First-principles data

Formula	Symmetry	Theory	Remark	Result
CdZn3	Pmm2	MACE-MPA-0 (machine-learned potential)	-	unit-cell volume 68.11 Å³; number of formula units Z 1; volume per atom 17.03 Å³
MgMoO4	P3121	r2SCAN+U	-	unit-cell volume 355.9 Å³; number of formula units Z 3
MoS2	P-3m1	GGA-PBE	-	unit-cell volume (Z = 1) 61.89 Å³; volume per atom 20.63 Å³
YAl3N4	Cm	r²SCAN	-	unit-cell volume 195.2 Å³; number of formula units Z 2
ordered Rb0.5K0.5Cl	Fm-3m	r²SCAN	-	unit-cell volume 459.2 Å³; number of atoms in the cell 16
LiCuGa2Se2S2	C2	HSE	doubtful: two programs disagree under PBEsol	unit-cell volume 334.7 Å³; number of formula units Z 2
Nd3Ga3Ge2O10S3	P-62c	GGA-PBEsol	-	unit-cell volume (Z = 2) 636.3 Å³
TiCoRuCu	F-43m	r²SCAN	-	unit-cell volume 206.0 Å³; number of atoms in the cell 16
DyCd2	P6/mmm	r²SCAN	-	unit-cell volume 74.96 Å³; number of formula units Z 1
BaCrS2	P4/nmm	GGA-PBEsol	-	unit-cell volume (8 atoms) 183.6 Å³
BiSbSe3	Pmn21	SevenNet-0+D3(BJ) (machine-learned potential)	-	unit-cell volume 533.3 Å³; number of formula units Z 4
Ba2Ni3Ir5	P6/mmm	r²SCAN	-	unit-cell volume 209.7 Å³; number of atoms in the cell 10
AlBO3	C2/c	r²SCAN	-	unit-cell volume 320.8 Å³; number of atoms in the cell 40; volume per atom 8.020 Å³
RbLiSrI4	P21/m	r2SCAN+rVV10	-	unit-cell volume 556.9 Å³; number of formula units Z 2; volume per atom 39.78 Å³
CoCuAl2	P4/mmm	GGA-PBEsol	-	unit-cell volume 48.55 Å³; number of atoms in the cell 4
ZnAl2GeN4	I-42m	GGA-PBEsol	-	unit-cell volume (Z = 2) 174.0 Å³
Mo2AlC MAX phase	P63/mmc	r2SCAN+SOC	-	unit-cell volume (Z = 2) 105.6 Å³; volume per atom 13.20 Å³
rock-salt TlCl	-	WC	-	unit-cell volume (Z = 4) 249.9 Å³
BaAu2P4	Fddd	HSE	-	unit-cell volume 1307 Å³; number of atoms in the cell 56
SrSe2	C2/c	MACE-MPA-0 (machine-learned potential)	doubtful	unit-cell volume 353.9 Å³; number of atoms in the cell 12; volume per atom 29.49 Å³
LaAgAl3	I4mm	PET-MAD-S 1.6 (machine-learned potential)	-	unit-cell volume (Z = 2) 209.2 Å³; volume per atom 20.92 Å³
2H-SnS2	P-3m1	r2SCAN+D3(BJ)	-	unit-cell volume 69.05 Å³; number of atoms in the cell 3; volume per atom 23.02 Å³
CdZnAsI	R3m	PET-MAD-S 1.6 (machine-learned potential)	-	unit-cell volume (hexagonal axes) 370.7 Å³; number of atoms in the cell 12; volume per atom 30.89 Å³
W3CrMo2N6	R3	PET-OMat-S (machine-learned potential)	-	unit-cell volume (hexagonal axes, Z = 3) 354.2 Å³
CdCoO2	Cmmm	MACE-MPA-0 (machine-learned potential)	-	unit-cell volume 97.46 Å³; number of atoms in the cell 8
Sb3GaP4	Cm	GGA-PBEsol	-	unit-cell volume 340.6 Å³; number of atoms in the cell 16; volume per atom 21.29 Å³
LaLuAl2O6	R3	SevenNet-l3i5 (machine-learned potential)	-	unit-cell volume (hexagonal axes, 30 atoms) 323.5 Å³
LaY2RhPd2Al3	Amm2	PET-OMat-S (machine-learned potential)	-	unit-cell volume (18 atoms) 370.3 Å³; volume per atom 20.57 Å³
Cs2FCl	R-3m	r²SCAN	-	unit-cell volume (hexagonal axes) 408.7 Å³; number of atoms in the cell 12; volume per atom 34.06 Å³
Ag2MnCr2S6	C2/m	GGA-PBEsol	-	unit-cell volume 433.2 Å³; number of atoms in the cell 22; volume per atom 19.69 Å³
Cu2ZnSnSe3S	P1	PET-OMAD-S+D3(BJ) (machine-learned potential)	-	unit-cell volume 168.3 Å³; number of formula units Z 1; volume per atom 21.03 Å³
Nb4SiCN2	Pmm2	PET-OMat-S (machine-learned potential)	-	unit-cell volume (Z = 1) 102.2 Å³; volume per atom 12.77 Å³